At the r2SCAN+SOC level, rucklidgeite (PbBi₂Te₄) shows a valence spin splitting of 0.00 meV, a valence spin splitting coefficient α of 0.00 eV Å, a conduction spin splitting of 0.00 meV and a conduction spin splitting coefficient α of 0.00 eV Å.

According to DFT-r2SCAN, Mn6Ni16P7 (Fm-3m) has a largest spin moment within a sphere of 3.81 μB and a best other order less best altermagnet of -75 meV per magnetic atom.

According to r2SCAN+rVV10, Cc Cu2SiS3(010) on F-43m AlSb(110) has a work of separation of 0.66 J/m², a shortest distance across of 2.37 Å and an interface dipole of 0.67 eV.

According to rVV10, NbPtMo₂S₈ (P6̄m2) has a bulk modulus of 52 GPa.

At the r2SCAN+rVV10 level, Cs₂BaThSe₄ (P2/m) shows a quadrupole coupling size (Th) of 1471 MHz and a highest NQR line (Th) of 394 MHz.

At the revTPSS level, Fe₂CoSn (F4̄3m) shows a volume of 12.8 Å³ per atom.

At the DFT-r2SCAN level, Zn₃Se₂S (Cc) shows a highest polar longitudinal frequency of 323 cm-1.

At the r2SCAN+rVV10 level, HgGaAlSe₂S₂ (C2) shows an electron mass (at 9° from the normal to the ab plane) of 0.16 m_e, an electron mass (at 9° from a) of 0.19 m_e and an electron mass (along b) of 0.32 m_e.

According to r2SCAN+rVV10 with HSE06 band edges, Nd on Mo's site in 2H-MoS2 (P63/mmc) (remark: further charges may be stable; The perfect crystal gains by a distortion that a defect or a carrier set off in another calculation, so it is probably unstable at 0 K, and these numbers are for the undistorted form; 4f levels left out) has a transition level above valence band (0/-1) of 0.15 eV and a transition level below conduction band (0/-1) of 1.29 eV.

According to r2SCAN+U, delafossite CuCoO₂ (temperature: 300) has a lattice thermal conductivity in its best direction at 300 K by the Boltzmann equation in r2SCAN+U of 119.75 W/(m K), a mean lattice thermal conductivity with one isotope of each element at 300 K by the Boltzmann equation in r2SCAN+U of 120.86 W/(m K), a share of the heat-carrying phonons' scattering that is by four-phonon collisions at 300 K by the Boltzmann equation in r2SCAN+U of 11.4 %, a free path beyond which half of the heat is carried at 300 K by the Boltzmann equation in r2SCAN+U of 141.9 nm, a lattice thermal conductivity along a at 300 K by the Boltzmann equation in r2SCAN+U of 119.75 W/(m K) and a lattice thermal conductivity along b at 300 K by the Boltzmann equation in r2SCAN+U of 119.75 W/(m K).

According to DFT-r2SCAN, Sc₂Cu₄Zn₃ (C2/m) has a resistivity times mean free path along worst axis of 16.2 ×10⁻¹⁶ Ω m².

According to r2SCAN+D3(BJ), CaHOF (Pmn2₁) has a volume of 12.0 Å³ per atom.

According to DFT-r2SCAN, Li₈Sb₂Po (Immm) has an energy of formation of -0.80 eV per atom.

At the DFT-r2SCAN level, Tl2Sb2O(PO4)2 (P-1) shows a net moment of 0.00 μB per atom.

At the r2SCAN+rVV10 level, GeTeSe (P1) (at 300 K) shows a cubic forces at classical thermal displacements percent of harmonic of 19, a four phonon percent of heat carrying phonons scattering of 15 and a tunnelling percent of conductivity of 2.

According to r2SCAN+U, BaTi₃(BO₃)₄ (C2) has an isochoric specific heat at 298 K of 0.616 J/(g K).